Computed values

Crystal & Symmetry & Functional & Volume [Å³ per atom] \\
\hline
PdCs₃F₅ & P4/mbm & r²SCAN & 23 \\